Calculated properties

Q: What does PBEsol+DMFT give for Nb2CrPt9 [P4/mmm]?
A: The largest paramagnetic-state d-shell local moment at long times is 4.219 μB and the maximum instantaneous local moment of a d shell is 4.322 μB.

Task: estimate the PBEsol+DMFT result for Fe3Co2Pd [P4/mmm].
Answer: largest paramagnetic-state d-shell local moment at long times 2.501 μB and maximum instantaneous local moment of a d shell 2.745 μB

Task: estimate the PBEsol+DMFT result for TiMn2Ga3 [Cmmm].
Answer: largest paramagnetic-state d-shell local moment at long times 2.615 μB and maximum instantaneous local moment of a d shell 3.027 μB

Q: What does PBEsol+DMFT give for Fe3C [R-3c]?
A: The largest paramagnetic-state d-shell local moment at long times is 1.062 μB and the maximum instantaneous local moment of a d shell is 2.037 μB.

Q: What does PBEsol+DMFT give for TaNb2Au6 [R-3m] (at 8 GPa)?
A: The largest paramagnetic-state d-shell local moment at long times is 0.085 μB, the maximum instantaneous local moment of a d shell is 1.758 μB and the quasiparticle mass enhancement is 1.077.

Q: What does PBEsol+DMFT give for MgNiO2 [Pmmm] (under uniaxial strain of -3% in the [001] direction)?
A: The largest paramagnetic-state d-shell local moment at long times is 1.873 μB and the maximum instantaneous local moment of a d shell is 1.905 μB.

Task: estimate the PBEsol+DMFT result for BaYPdNiO5 [P4mm] (at 2.5 gigapascals).
Answer: largest paramagnetic-state d-shell local moment at long times 0.887 μB, maximum instantaneous local moment of a d shell 1.507 μB and quasiparticle mass enhancement 3.257

Q: What does PBEsol+DMFT give for P(N) in Co4N (tetracobalt nitride) [Pm-3m] (site fraction 1/8)?
A: The largest paramagnetic-state d-shell local moment at long times is 1.753 μB and the maximum instantaneous local moment of a d shell is 1.932 μB.

Task: estimate the PBEsol+DMFT result for Mo2CrPdN [P4/mmm].
Answer: largest paramagnetic-state d-shell local moment at long times 0.863 μB, maximum instantaneous local moment of a d shell 2.219 μB and quasiparticle mass enhancement 1.489

Task: estimate the PBEsol+DMFT result for Ta substituting for Co in Mn2CoGe [F-43m] (1 in 8).
Answer: largest paramagnetic-state d-shell local moment at long times 3.348 μB and maximum instantaneous local moment of a d shell 3.543 μB

Q: What does PBEsol+DMFT give for FeIrMnGa [F-43m]?
A: The largest paramagnetic-state d-shell local moment at long times is 2.882 μB and the maximum instantaneous local moment of a d shell is 3.230 μB.

Q: What does PBEsol+DMFT give for Mn3P [P6322] (remark: not the ground state)?
A: The largest paramagnetic-state d-shell local moment at long times is 2.237 μB and the maximum instantaneous local moment of a d shell is 2.786 μB.

Task: estimate the PBEsol+DMFT result for V4CN3 [Cmm2].
Answer: largest paramagnetic-state d-shell local moment at long times 0.153 μB, maximum instantaneous local moment of a d shell 1.703 μB and quasiparticle mass enhancement 1.255

Task: estimate the PBEsol+DMFT result for a vanadium substitutional on Ni in rhombohedral LaNiO3 (12.5% V-doped).
Answer: largest paramagnetic-state d-shell local moment at long times 1.590 μB and maximum instantaneous local moment of a d shell 1.741 μB

Q: What does PBEsol+DMFT give for Ni5In [P-62m]?
A: The largest paramagnetic-state d-shell local moment at long times is 0.242 μB, the maximum instantaneous local moment of a d shell is 1.020 μB and the quasiparticle mass enhancement is 2.035.

Task: estimate the PBEsol+DMFT result for VNbCN [C2/m] (at 12 gigapascals).
Answer: largest paramagnetic-state d-shell local moment at long times 0.174 μB, maximum instantaneous local moment of a d shell 1.764 μB and quasiparticle mass enhancement 1.227